First-principles data

compound, symmetry, method, result
Cu2InTeS2, Cc, r2SCAN, number of electrons in occupied 3d states per Cu atom 9.7; DOS-weighted average of E − EF over occupied Cu 3d states -2.29 eV; number of electrons in occupied 5s states per In atom 1.0; DOS-weighted average of E − EF over occupied In 5s states -6.53 eV; number of electrons in occupied 5p states per In atom 1.6; number of electrons in occupied 5s states per Te atom 1.8
usovite-type Ba2CaCuV2F14, -, r2SCAN+U, number of electrons in occupied 2p states per F atom 5.7; centre of gravity of the occupied F 2p states with respect to the top of the valence band -4.72 eV
HgPu2O2, I4/mmm, r2SCAN, number of electrons in occupied 2p states per O atom 4.7; DOS-weighted average of E − EF over occupied O 2p states -5.32 eV
Fr2VCl6, I4/mmm, r2SCAN+U+rVV10, number of electrons in occupied 3d states per V atom 3.3; centre of gravity of the occupied V 3d states with respect to the top of the valence band -2.60 eV; number of electrons in occupied 3p states per Cl atom 5.5; centre of gravity of the occupied Cl 3p states with respect to the top of the valence band -1.79 eV
ZnGa3As4, I-42m, r2SCAN, number of electrons in occupied 3d states per Zn atom 10; DOS-weighted average of E − EF over occupied Zn 3d states -6.59 eV; number of electrons in occupied 4s states per Ga atom 1.1; DOS-weighted average of E − EF over occupied Ga 4s states -6.61 eV; number of electrons in occupied 4p states per Ga atom 1.9; number of electrons in occupied 4s states per As atom 1.5
La4AgC, C2/c, r2SCAN, number of electrons in occupied 2p states per C atom 3.0; DOS-weighted average of E − EF over occupied C 2p states -2.07 eV
C8H8Ag2CoN6O11, P-1, r2SCAN+rVV10, number of electrons in occupied 4d states per Ag atom 9.8; centre of gravity of the occupied Ag 4d states with respect to the top of the valence band -1.96 eV; number of electrons in occupied 3d states per Co atom 7.2; centre of gravity of the occupied Co 3d states with respect to the top of the valence band -1.74 eV; number of electrons in occupied 2p states per C atom 2.0; centre of gravity of the occupied C 2p states with respect to the top of the valence band -6.55 eV
C9H7NO4Zn, C2/c, r2SCAN+rVV10, number of electrons in occupied 2p states per N atom 3.7; centre of gravity of the occupied N 2p states with respect to the top of the valence band -4.44 eV; number of electrons in occupied 1s states per H atom 0.7; centre of gravity of the occupied H 1s states with respect to the top of the valence band -4.82 eV; number of electrons in occupied 3d states per Zn atom 10; centre of gravity of the occupied Zn 3d states with respect to the top of the valence band -4.26 eV
In15GaSn4, P4/mmm, r2SCAN, number of electrons in occupied 5s states per In atom 1.3; DOS-weighted average of E − EF over occupied In 5s states -4.45 eV; number of electrons in occupied 5p states per In atom 1.7; DOS-weighted average of E − EF over occupied In 5p states -3.83 eV; number of electrons in occupied 4s states per Ga atom 1.4; DOS-weighted average of E − EF over occupied Ga 4s states -4.89 eV
Sr2Zn4InGe3, P-4m2, r2SCAN, number of electrons in occupied 4s states per Ge atom 1.7; DOS-weighted average of E − EF over occupied Ge 4s states -8.66 eV; number of electrons in occupied 4p states per Ge atom 3.9; DOS-weighted average of E − EF over occupied Ge 4p states -2.82 eV
LuOBr, P4/nmm, r2SCAN+rVV10, number of electrons in occupied 5d states per Lu atom 1.3; centre of gravity of the occupied Lu 5d states with respect to the top of the valence band -2.67 eV; number of electrons in occupied 4f states per Lu atom 14; centre of gravity of the occupied Lu 4f states with respect to the top of the valence band -2.30 eV; number of electrons in occupied 2p states per O atom 4.9; centre of gravity of the occupied O 2p states with respect to the top of the valence band -2.33 eV
LaY2ScTe4, P2/m, r2SCAN+rVV10, number of electrons in occupied 5s states per Te atom 1.6; DOS-weighted average of E − EF over occupied Te 5s states -12.76 eV; number of electrons in occupied 5p states per Te atom 4.5; DOS-weighted average of E − EF over occupied Te 5p states -4.48 eV
C14H22Cu3O16S2, P-1, r2SCAN+rVV10, number of electrons in occupied 2p states per O atom 4.9; centre of gravity of the occupied O 2p states with respect to the top of the valence band -4.52 eV; number of electrons in occupied 3p states per S atom 1.4; centre of gravity of the occupied S 3p states with respect to the top of the valence band -7.43 eV
SbCl2F5, P-1, r2SCAN+rVV10, number of electrons in occupied 5s states per Sb atom 0.6; centre of gravity of the occupied Sb 5s states with respect to the top of the valence band -10.20 eV; number of electrons in occupied 5p states per Sb atom 0.8; centre of gravity of the occupied Sb 5p states with respect to the top of the valence band -6.89 eV; number of electrons in occupied 3p states per Cl atom 4.8; centre of gravity of the occupied Cl 3p states with respect to the top of the valence band -1.97 eV
V4FeRu, P4/mmm, r2SCAN, number of electrons in occupied 3d states per V atom 3.9; DOS-weighted average of E − EF over occupied V 3d states -2.04 eV; number of electrons in occupied 3d states per Fe atom 6.7; DOS-weighted average of E − EF over occupied Fe 3d states -2.87 eV; number of electrons in occupied 4d states per Ru atom 7.3; DOS-weighted average of E − EF over occupied Ru 4d states -3.42 eV
Mn6AlGe, P4/mmm, r2SCAN, number of electrons in occupied 4p states per Ge atom 3.4; DOS-weighted average of E − EF over occupied Ge 4p states -3.98 eV